DFT results

1. tetragonal AlMg2CuS4 in I-42m, #121: r2SCAN+D3(BJ)-ATM unit cell volume (16 atoms) 323.5 Å³
2. tetragonal AlScMgS4 in I-4, #82: DFT-PBE conventional cell volume (14 atoms) 341.5 Å³, volume per atom 24.39 Å³